Simulation summary

* B2AsSb (space group R3m, No. 160), external pressure of 2 GPa: GGA-PBE directionally averaged hole effective mass (harmonic mean) 0.232 m0
* magnesium oxide (MgO), external pressure of 3 GPa: GGA-PBE directionally averaged hole effective mass (harmonic mean) 0.856 m0, GH 127.6 GPa, polycrystalline Young's modulus (Hill) 304.5 GPa, elastic constant C11 303.3 GPa, elastic constant C12 96.11 GPa [lab value: MgO (Fm-3m) at ambient pressure: shear modulus = 128 GPa, C11 = 297.08 GPa (single crystal, 298 K); MgO (cubic, Fm-3m) at ambient pressure: Young's modulus = 320 GPa; MgO (periclase, Fm-3m) at ambient pressure: C12 = 93 GPa (single crystal, 298 K, adiabatic)]
* delafossite silver indium oxide, (0001) plane strained biaxially by +2.4%: PBE+D3 (remark: doubtful) directionally averaged hole effective mass (harmonic mean) 1.462 m0
* wurtzite CdSe (space group P63mc), -3% biaxial strain in the (0001) plane, other dimensions held: PBE+D3(BJ) directionally averaged hole effective mass (harmonic mean) 0.189 m0, strain energy per atom 19.35 meV atom⁻¹, avg. in-plane stress (+ = tension) -3.805 GPa [lab value: unstrained CdSe (P63mc): hole mass = 0.6 m_e (density-of-states)]
* NaCl-type magnesium selenide, ε_[110] = +3%, uniaxial: GGA-PBE directionally averaged hole effective mass (harmonic mean) 0.339 m0, strain energy per atom 6.099 meV atom⁻¹, uniaxial normal stress (compression negative) 2.974 GPa
* lithium iodide (LiI) (space group Fm-3m, No. 225), (001) plane strained biaxially by -0.75%: GGA-PBE directionally averaged hole effective mass (harmonic mean) 0.663 m0
* cubic potassium tantalate: DFT-LDA (remark: doubtful) directionally averaged hole effective mass (harmonic mean) 1.400 m0
* In5Al2N7 (space group C2, No. 5), (001) plane strained biaxially by -1.6%: rev-vdW-DF2 directionally averaged hole effective mass (harmonic mean) 0.229 m0
* cubic SrSnO3 (space group Pm-3m): TASK (remark: doubtful) directionally averaged hole effective mass (harmonic mean) 1.091 m0
* ZrSiC2 (space group R3m, No. 160): GGA-PBE directionally averaged hole effective mass (harmonic mean) 0.757 m0
* ordered Sc0.5Al0.5N (space group P4/mmm, No. 123), ε_[110] = +2.4%, uniaxial: WC directionally averaged hole effective mass (harmonic mean) 0.285 m0
* ordered In0.25Ga0.5Al0.25As (space group P-4m2, No. 115): SCAN directionally averaged hole effective mass (harmonic mean) 0.119 m0